DFT results

Compound & Space group & Method & Transport spin polarization [%] \\
\hline
K$_{3}$Cr$_{3}$TaSe$_{8}$ & R$\bar{3}$m, no. 166 & r2SCAN+rVV10 & 100 \\
Sr2PtRuO6 & C2/m & r²SCAN & 100 \\
Rb$_{2}$PuZrTe$_{4}$ & P2/m, no. 10 & r2SCAN+rVV10 & 100 \\
Ta$_{4}$MoSe$_{10}$ & R3m, no. 160 & r2SCAN+rVV10 & 0.0 \\
Rb$_{5}$Pu$_{2}$F$_{12}$ & C2/m, no. 12 & r2SCAN+U & 100 \\